Computed values

* Ga₂GeO₅ (C2/m, No. 12): r²SCAN volumetric mass density 5.23 g/cm^3, energy of cohesion 4.93 eV per atom [experiment: Ga2GeO5 (Pnnm): density 4.98 g/cm³]
* IrSb₂ (P2₁/c, No. 14): r²SCAN volumetric mass density 10.78 g/cm^3, energy relative to the most stable decomposition products -76 meV atom⁻¹, energy of cohesion 4.51 eV per atom [experiment: density 10.98 g/cm³ (300 K)]
* Cu₂Sr₃O₅ (Immm, No. 71): r²SCAN volumetric mass density 5.59 g/cm^3, energy relative to the most stable decomposition products 0 meV atom⁻¹, energy of cohesion 4.90 eV per atom
* CaKSb (P4/nmm, No. 129): PBE volumetric mass density 2.81 g/cm^3, energy relative to the most stable decomposition products -70 meV atom⁻¹, energy of cohesion 2.63 eV per atom
* ReHfBa₂O₆ (Pmma, No. 51): r²SCAN volumetric mass density 8.77 g/cm^3, energy of cohesion 6.46 eV per atom
* Na2S2O7 (C2): r²SCAN volumetric mass density 2.23 g/cm^3, energy of cohesion 4.24 eV per atom [experiment: Na2S2O7 (P-1): density 2.658 g/cm³ (298 K)]
* W₄Cd₃Se₈Br₆ (P312, No. 149): r²SCAN+rVV10 volumetric mass density 6.94 g/cm^3, energy relative to the most stable decomposition products 22 meV atom⁻¹, energy of cohesion 4.02 eV per atom
* Ta₃CrO₆ (P6₃22, No. 182): PBE volumetric mass density 9.91 g/cm^3, energy relative to the most stable decomposition products 207 meV atom⁻¹, energy of cohesion 6.92 eV per atom
* NiGeS (R3): r²SCAN volumetric mass density 6.11 g/cm^3, energy relative to the most stable decomposition products 12 meV atom⁻¹, energy of cohesion 4.23 eV per atom
* Sn₂Eu₆CF (Fm3̄m, No. 225): r²SCAN volumetric mass density 7.35 g/cm^3, energy relative to the most stable decomposition products 17 meV atom⁻¹, energy of cohesion 3.89 eV per atom, DOS at E_F 1.63 per eV per atom
* OsLi₆RbO₆ (R3̄m, No. 166): r²SCAN volumetric mass density 4.92 g/cm^3, energy relative to the most stable decomposition products -32 meV atom⁻¹, energy of cohesion 4.38 eV per atom
* Co₂KS₃ (Cmcm, No. 63): r²SCAN volumetric mass density 3.16 g/cm^3, energy of cohesion 3.89 eV per atom, DOS at E_F 0.191 per eV per atom
* SnNa₄Sb₃ (Amm2, No. 38): r²SCAN+rVV10 volumetric mass density 4.63 g/cm^3, energy of cohesion 2.43 eV per atom, DOS at E_F 0.178 per eV per atom
* YB₈ (R3̄m, No. 166): r²SCAN volumetric mass density 3.97 g/cm^3, energy relative to the most stable decomposition products 292 meV atom⁻¹, energy of cohesion 6.04 eV per atom, DOS at E_F 0.17 per eV per atom
* NiMn₂H₆ (Immm, No. 71): r²SCAN volumetric mass density 5.34 g/cm^3, energy relative to the most stable decomposition products 80 meV atom⁻¹, energy of cohesion 2.79 eV per atom, DOS at E_F 0.19 per eV per atom
* D019 InTi₃: r²SCAN volumetric mass density 5.97 g/cm^3, energy relative to the most stable decomposition products 17 meV atom⁻¹, energy of cohesion 4.29 eV per atom